DFT results

| formula | space group | theory | d_max from Cu to its first coordination shell [angstrom] |
|---|---|---|---|
| TiAl3Cu12 | Fmm2 | r2SCAN meta-GGA | 2.652 |